Q: What does r2SCAN give for Zn2Ag9Ba3 (Immm, #71)?
A: The Im ε_inter at ħω = 3 eV is 4.9 and the Im ε_inter at ħω = 5 eV is 4.0.

Task: estimate the r2SCAN result for Ga3Zn2Ca (Immm, #71).
Answer: Im ε_inter at ħω = 3 eV 13 and Im ε_inter at ħω = 5 eV 4.4

Task: estimate the r2SCAN result for Sc2RhPtGa4 (Amm2).
Answer: Im ε_inter at ħω = 3 eV 12 and Im ε_inter at ħω = 5 eV 9.0

Task: estimate the r2SCAN result for TaHf2N4 (Fd-3m, #227).
Answer: Im ε_inter at ħω = 3 eV 3.9 and Im ε_inter at ħω = 5 eV 8.7

Task: estimate the r2SCAN result for Sr4RhGa3 (Pmm2).
Answer: Im ε_inter at ħω = 3 eV 7.7 and Im ε_inter at ħω = 5 eV 3.9

Q: What does r2SCAN give for GaPd2Sc2 (Immm, #71)?
A: The Im ε_inter at ħω = 3 eV is 11 and the Im ε_inter at ħω = 5 eV is 7.8.

Task: estimate the r2SCAN result for BiGa3Pt4Ca2 (P-4m2, #115).
Answer: Im ε_inter at ħω = 0.5 eV 61, Im ε_inter at ħω = 0.75 eV 59, Im ε_inter at ħω = 1 eV 44, Im ε_inter at ħω = 1.25 eV 35, Im ε_inter at ħω = 1.5 eV 33 and Im ε_inter at ħω = 2 eV 18

Task: estimate the r2SCAN result for Sr3Al4Si2 (C2/m).
Answer: Im ε_inter at ħω = 3 eV 14 and Im ε_inter at ħω = 5 eV 5.4

Task: estimate the r2SCAN result for Pd12Y3La (P4/mmm, #123).
Answer: Im ε_inter at ħω = 0.5 eV 6.2, Im ε_inter at ħω = 0.75 eV 1.9, Im ε_inter at ħω = 1 eV 1.2, Im ε_inter at ħω = 1.25 eV 3.1, Im ε_inter at ħω = 1.5 eV 11 and Im ε_inter at ħω = 2 eV 13

Task: estimate the r2SCAN result for PtPd3Ge2 (Ibam, #72).
Answer: Im ε_inter at ħω = 3 eV 15 and Im ε_inter at ħω = 5 eV 6.8

Task: estimate the r2SCAN result for GaNiMg (Imma, #74).
Answer: Im ε_inter at ħω = 0.5 eV 66, Im ε_inter at ħω = 0.75 eV 56, Im ε_inter at ħω = 1 eV 32, Im ε_inter at ħω = 1.25 eV 23, Im ε_inter at ħω = 1.5 eV 23 and Im ε_inter at ħω = 2 eV 16

Q: What does r2SCAN give for PdIn2 (Fddd)?
A: The Im ε_inter at ħω = 0.5 eV is 92, the Im ε_inter at ħω = 0.75 eV is 64, the Im ε_inter at ħω = 1 eV is 50, the Im ε_inter at ħω = 1.25 eV is 40, the Im ε_inter at ħω = 1.5 eV is 28 and the Im ε_inter at ħω = 2 eV is 19.

Q: What does r2SCAN give for InAu6Pd5 (Cmmm, #65)?
A: The Im ε_inter at ħω = 3 eV is 11 and the Im ε_inter at ħω = 5 eV is 5.1.

Task: estimate the r2SCAN result for Sn4Cu3NiCa2 (P-4m2, #115).
Answer: Im ε_inter at ħω = 0.5 eV 63, Im ε_inter at ħω = 0.75 eV 39, Im ε_inter at ħω = 1 eV 20, Im ε_inter at ħω = 1.25 eV 30, Im ε_inter at ħω = 1.5 eV 18 and Im ε_inter at ħω = 2 eV 9.1

Q: What does r2SCAN give for Au4AgMg2Ba (R-3m, #166)?
A: The Im ε_inter at ħω = 0.5 eV is 34, the Im ε_inter at ħω = 0.75 eV is 33, the Im ε_inter at ħω = 1 eV is 37, the Im ε_inter at ħω = 1.25 eV is 39, the Im ε_inter at ħω = 1.5 eV is 35 and the Im ε_inter at ħω = 2 eV is 21.

Q: What does r2SCAN give for Rh3Ti5 (Im-3m, #229)?
A: The Im ε_inter at ħω = 3 eV is 13 and the Im ε_inter at ħω = 5 eV is 12.